DFT results

Ca3Mg2Cu7 (space group R-3m) was studied in r²SCAN, where its volume-specific absorption cross-section σ_abs/V of a small sphere in H₂O (400–700 nm) equals 34 μm²/μm³ and its volume-specific absorption cross-section σ_abs/V of a small sphere in H₂O (700–1350 nm) equals 2.2 μm²/μm³.
Ag2TeSeS2 (space group Cc) was studied in r²SCAN, where its bulk modulus B0 equals 28 GPa.
Within r²SCAN, DyGa₂ (space group P6/mmm, #191) is found to have a rigidity modulus of 63.8 GPa, an elastic modulus (E) of 153 GPa, a Poisson's ratio σ of 0.20, a volumetric mass density of 8.12 g cm⁻³, a bulk modulus of 80.8 GPa and an A^U of 0.17.
AgInSc (space group P6₃/mmc, #194) was studied in r²SCAN, where its total magnetic moment per atom equals 0.13 μ_B/atom.
AuCaSr₂ (space group Cmcm, #63) was studied in r²SCAN (remark: metallic, and in good metals electrons carry most of the heat), where its ratio of bulk modulus to shear modulus equals 3.11, its vl equals 2.54 km s⁻¹, its transverse sound velocity equals 1.21 km s⁻¹, its mean sound velocity vm equals 1.36 km s⁻¹, its Debye temperature (ΘD) equals 119 K and its κ_min equals 0.24 W/m·K.
A neutral missing gadolinium atom (Va(Gd)) in orthorhombic GdO₃V (gadolinium chemical potential at its upper limit) was studied in r2SCAN+U, where its change in net magnetic moment equals -4 Bohr magnetons.
Ba3Fe2InO9 (space group P-3m1) was studied in r2SCAN+U, where its EFG tensor eigenvalue Vzz for Fe equals 0.44 ×10²¹ V/m², its EFG asymmetry parameter η at the Fe site equals 0.00, its EFG tensor eigenvalue Vzz for In equals -1.13 ×10²¹ V/m², its EFG asymmetry parameter η at the In site equals 0.00, its size of the In NMR quadrupolar coupling CQ equals 21.1 MHz and its highest-frequency In NQR line equals 3.51 MHz.
PdTe (space group Fm3̄m, #225) (biaxially strained by +1% in the (001) plane) was studied in optB88-vdW, where its D(E) averaged from about 0.2 eV below to about 0.2 eV above EF equals 0.669 states/eV per atom, its Fermi-surface average of vF equals 8.983 10⁵ m/s, its elastic strain energy equals 2.911 meV atom⁻¹ and its average of the two in-plane principal stresses (tension taken as positive) equals 1.945 GPa.
Within r²SCAN, BaCaO₄Si (space group P2₁/m, #11) is found to have an energy spacing of the two uppermost valence bands of 0.19 eV.
Within r2SCAN+rVV10 with HSE06 band edges, the copper zinc silicon sulfide (010)/rubidium trisulfide (110) interface is found to have a valence band offset ΔEv (positive if lower in the substrate) of -0.33 eV and a conduction band offset ΔEc (positive if lower in the substrate) of -0.03 eV.
CaGeIrO5 (space group C2/c) was studied in r²SCAN (remark: elastically unstable), where its elastic constant C46 equals 47.4 GPa.
Within r²SCAN, Ba2CuRhO6 (space group C2/m) is found to have a Ba 5p PDOS per atom integrated over occupied states of 5.9, a normalized first moment of the occupied Ba 5p projected density of states about EF of -11.05 eV, a Cu 3d PDOS per atom integrated over occupied states of 9.0, a normalized first moment of the occupied Cu 3d projected density of states about EF of -3.43 eV, a Rh 4d PDOS per atom integrated over occupied states of 6.7 and a normalized first moment of the occupied Rh 4d projected density of states about EF of -4.60 eV.
Within r²SCAN, MgO₄Ru (space group Pnc2, #30) (calculated at 300 K) is found to have a third-order anharmonic force in classically sampled thermal configurations as a percent of the harmonic force of 16, a four-phonon percentage of the total scattering rate of heat-carrying phonons of 4 and a percent of lattice heat conduction due to interband phonon tunneling of 4.
A missing nitrogen atom (VN) in 4H-AlN (space group P6₃mc, #186) (2a (0, 0, 0.31)) was studied in r2SCAN with HSE06 band edges, where its zero-phonon line for hole capture in charge state 0 equals 4.14 eV, its Franck–Condon shift for hole capture at charge 0 equals 0.89 eV, its mean phonon energy Eph for capture of a hole by the 0 charge state equals 67 meV, its lower bound on the HR factor for hole capture at charge 0 equals 13.2, its classical energy barrier for hole capture by multiphonon emission at charge 0 equals 2.97 eV and its photoluminescence peak energy for radiative recombination of a valence-band hole with the defect in charge state 0 equals 3.25 eV.
Within r²SCAN, NaMn2Cl6 (space group C2/m) is found to have a rigidity modulus of 12 GPa and an elastic modulus (E) of 31 GPa.
A neutral missing sulfur atom (VS) in C₂SSbZr₄ (space group P6̄m2, #187) (32-atom host supercell, chemical potentials taken from the elemental phases) was studied in r2SCAN+SOC, where its formation energy E_f equals 4.56 eV.